First-principles data

- ordered SrSn0.75Si0.25 [Pmm2]: r²SCAN distance from Si to its farthest first-shell neighbor 2.781 Å